Simulation summary

a-Ta2O5, P dopant on a Ta site (PTa), mean over sites, Fermi level at the valence band's top, against black P and bcc Ta; r2SCAN (remark: the same calculation in HSE06 failed its lab check; a learned potential made the glass); formation energy for q = +1: 2.43 eV; formation energy for q = 0: 2.77 eV; formation energy for q = -1: 6.65 eV; formation energy for q = -2: 9.58 eV